First-principles data

formula, symmetry, functional, result
MgO₂Sn, P4/nmm, DFT (PBE), unit cell volume 125.8 Å³; number of atoms in the cell 8
SbSBr, C2/m, HSE06+D3(BJ), volume of the unit cell 305.8 Å³; number of atoms in the cell 12